According to r²SCAN+rVV10, a film of Ag<sub>2</sub>SO<sub>4</sub>(011) [Fddd] on NaTmS<sub>2</sub>(10-14) [R-3m] has an interfacial work of separation of 1.01 J/m2, a shortest film–substrate distance of 2.17 Å and a dipole-induced potential shift at the interface of 0.64 eV.

At the r²SCAN+rVV10 level, a film of Ta<sub>2</sub>Ni(211) [I4/mcm] on NbN(100) [Fm-3m] shows an interfacial work of separation of 3.51 J/m2, a shortest film–substrate distance of 2.09 Å and a contact potential of 1.10 eV.

According to r²SCAN+rVV10, a film of HoMg(100) [Pm-3m] on Ca(100) [Fm-3m] has an interfacial work of separation of 1.37 J/m2, a shortest film–substrate distance of 3.54 Å and a contact potential of 0.19 eV.

According to r²SCAN+rVV10, a film of Al(100) [Fm-3m] on Sr<sub>2</sub>Sn(001) [Pnma] (remark: this method failed a lab check: work of separation) has an interfacial work of separation of 1.23 J/m2.

At the r²SCAN+rVV10 level, a film of Ni<sub>3</sub>N(0001) [P6<sub>3</sub>22] on HfTe<sub>2</sub>(0001) [P-3m1] shows an interfacial work of separation of 1.42 J/m2, a shortest film–substrate distance of 2.42 Å and a contact potential of 0.433 eV.

According to r²SCAN+rVV10, a film of WP<sub>2</sub>(111) [Cmc2<sub>1</sub>] on Te(10-10) [P3<sub>1</sub>21] (remark: this method failed a lab check: work of separation) has an interfacial work of separation of 1.16 J/m2.

According to r²SCAN+rVV10, Os(0001) on TiO2(101) (anatase structure) (remark: this method failed a lab check: a work of adhesion's change between two substrates) has an interfacial work of separation of 1.20 J/m2, a W<sub>ad</sub> (capped at 2γ_metal) of 1.20 J/m2 and a Young–Dupré contact angle of 132 °.

According to r²SCAN+rVV10, a film of HgF<sub>2</sub>(110) [Fm-3m] on CuInSe<sub>2</sub>(110) [I-42d] has an interfacial work of separation of 1.46 J/m2 and a shortest film–substrate distance of 2.00 Å.

At the r²SCAN+rVV10 level, a film of Zr<sub>2</sub>Ni(211) [I4/mcm] on HfTe<sub>5</sub>(010) [Cmcm] shows an interfacial work of separation of 2.24 J/m2, a shortest film–substrate distance of 2.51 Å and a contact potential of -0.851 eV.

According to r²SCAN+rVV10, Bi(0001) on LiCl(001) (rock salt structure) (remark: this method failed a lab check: a work of adhesion's change between two substrates) has an interfacial work of separation of 0.22 J/m2 and a W<sub>ad</sub> (capped at 2γ_metal) of 0.22 J/m2.

According to r²SCAN+rVV10, Pm-3m KZnF3(100) on Fd-3m Ge(100) has an interfacial work of separation of 0.841 J/m2, a shortest film–substrate distance of 2.24 Å and a dipole-induced potential shift at the interface of -0.373 eV.

According to r²SCAN+rVV10, a film of ScSe(100) [Fm-3m] on K<sub>2</sub>S(111) [Fm-3m] (remark: this method failed a lab check: work of separation) has an interfacial work of separation of 0.228 J/m2.

At the r²SCAN+rVV10 level, Pnma YCuS2(100) on I4mm BaSrTi2O6(110) [perovskite (100)] shows an interfacial work of separation of 1.06 J/m2, a shortest film–substrate distance of 2.25 Å and a dipole-induced potential shift at the interface of 1.48 eV.

According to r²SCAN+rVV10, I4/mmm Bi2O2Te(103) on F-43m InP(110) has an interfacial work of separation of 0.68 J/m2 and a shortest film–substrate distance of 2.22 Å.

At the r²SCAN+rVV10 level, P-6m2 WC(10-10) on P42/mnm RuO2(110) shows an interfacial work of separation of 2.10 J/m2, a shortest film–substrate distance of 1.39 Å and a contact potential of 0.0782 eV.

According to r²SCAN+rVV10, I41/amd Sn(101) on Fd-3m LuRh2(110) has an interfacial work of separation of 3.10 J/m2, a shortest film–substrate distance of 2.63 Å and a contact potential of 0.0151 eV.

At the r²SCAN+rVV10 level, a film of Sn(100) [I4<sub>1</sub>/amd] on Ir<sub>2</sub>Si(100) [Pnma] shows an interfacial work of separation of 3.28 J/m2, a shortest film–substrate distance of 2.60 Å and a contact potential of -0.56 eV.

According to r²SCAN+rVV10, a film of Bi(0001) [R-3m] on BaAgP(0001) [P6<sub>3</sub>/mmc] (remark: this method failed a lab check: work of separation) has an interfacial work of separation of 0.60 J/m2.

According to r²SCAN+rVV10, a film of CoSn<sub>2</sub>(100) [I4/mcm] on ZrMo<sub>2</sub>(111) [Fd-3m], coincidence cell 2 has an interfacial work of separation of 3.35 J/m2, a shortest film–substrate distance of 2.72 Å and a contact potential of 1.47 eV.

At the r²SCAN+rVV10 level, a film of MoB<sub>2</sub>(01-12) [R-3m] on GaN(11-20) [P6<sub>3</sub>mc] (remark: this method failed a lab check: work of separation) shows an interfacial work of separation of 2.38 J/m2.

At the r²SCAN+rVV10 level, Pm-3m ZrRh3(111) on P63mc BeO(0001)A (remark: this method failed a lab check: work of separation) shows an interfacial work of separation of 2.17 J/m2.

According to r²SCAN+rVV10, P41212 Ti5Si4(100) on R3m InSe(0001) (remark: this method failed a lab check: work of separation) has an interfacial work of separation of 1.41 J/m2.

According to r²SCAN+rVV10, a film of Al(110) [Fm-3m] on Ca<sub>4</sub>Bi<sub>2</sub>O(001) [I4/mmm], coincidence cell 2 (remark: this method failed a lab check: work of separation) has an interfacial work of separation of 0.760 J/m2.

At the r²SCAN+rVV10 level, Pt(111) on TaSi<sub>2</sub>(10−11) (C40 structure) (remark: this method failed its lab check) shows an interfacial work of separation of 4.43 J/m2 and a Young–Dupré contact angle of 0 °.